Task: estimate the r²SCAN result for Ni7Ge in P-6m2 (+1.2% biaxial strain in the (0001) plane).
Answer: electronic density of states near the Fermi level (within about 0.2 eV) 1.250 states/eV per atom, spin polarization P close to the Fermi level -69.80 % and maximum site-projected spin moment 0.800 μB

Q: What does r²SCAN give for ZrTa₅C₆ in C2/m (remark: metallic, and in good metals electrons carry most of the heat)?
A: The electronic thermal conductivity LσT at 300 K (Wiedemann–Franz) is 33 W/(m K), the K/G is 1.44, the longitudinal speed of sound is 6.89 km s⁻¹, the speed of sound (transverse waves) is 4.13 km s⁻¹, the average acoustic velocity is 4.57 km s⁻¹, the Debye temp. is 605 K and the κL,min is 1.7 W/(m K).

Q: What does r²SCAN+rVV10 give for Fr4HgAs2 in R-3m?
A: The average atomic basin volume of francium from Bader analysis is 48.3 Å³, the average atomic basin volume of mercury from Bader analysis is 36.3 Å³ and the average atomic basin volume of arsenic from Bader analysis is 47.8 Å³.

Task: estimate the a search for hops corrected in HSE06 (with a learned potential, which alone relaxed some or all structures) result for chalcopyrite MgSiAs₂ (ion: Mg, by: vacancy, directions: 1).
Answer: Em(V_Mg) along the lowest-barrier path (HSE06) 0.54 eV

Q: What does r²SCAN with HSE06 band edges give for an Al-for-Ge substitution (Al_Ge) in TiGe₂O₆ in C2/c?
A: The emission linewidth at 300 K for electron capture by the 0 charge state is 0.75 eV.

Task: estimate the r²SCAN+SOC result for CaCo₅Zn₇ in Imm2.
Answer: magnetic anisotropy constant K 1.20 MJ/m³, magnetocrystalline energy 0.27 meV per magnetic atom, anisotropy field 6.6 T, magnetic hardness parameter 2.70, BH_max limit 41 kJ/m³ and spin magnetisation 0.46 T

Q: What does r²SCAN+rVV10 give for Ge₂AsTe₄ in C2/m?
A: The germanium electric field gradient (Vzz) is 1.05 ×10²¹ V/m², the ηQ(Ge) is 0.15, the modulus of the germanium nuclear quadrupole coupling e²Qq/h is 5.00 MHz, the maximum germanium nuclear quadrupole resonance (NQR) frequency is 0.832 MHz, the arsenic electric field gradient (Vzz) is 2.62 ×10²¹ V/m² and the ηQ(As) is 0.94.

Task: estimate the HSE06 result for SrCaZnAs₂ in Cmc2₁ (biaxial ε∥ = +0.8%, (100) plane).
Answer: lattice constant a 4.267 Å, b 16.80 Å, length of lattice vector c 7.145 Å, ρ_calc 4.447 g/cm3, average nearest-neighbor distance 2.761 Å and shortest As–neighbor distance in the first coordination shell 2.541 Å